Q: What does r²SCAN give for dilute B substituting for Si in Nb5Si3 in P63/mcm?
A: The heat of solution at saturation is 1.58 eV and the change of volume is -6.2 Å³ per solute atom.

Q: What does r²SCAN give for a dilute Pt solute in Cr2AlC MAX phase in P63/mmc (remark: it replaces Al)?
A: The heat of solution at saturation is 1.36 eV and the change of volume is 2.1 Å³ per solute atom.

Task: estimate the r²SCAN result for Co as a dilute alloying solute in Ta4AlC3 MAX phase (remark: it replaces Al).
Answer: heat of solution at saturation 1.54 eV, change of volume -2.0 Å³ per solute atom and solute moment 1.9 μB

Task: estimate the r²SCAN result for a dilute Ga solute in fluorite-type CoSi2 in Fm-3m (remark: it replaces Si).
Answer: heat of solution at saturation 0.51 eV and change of volume 3.3 Å³ per solute atom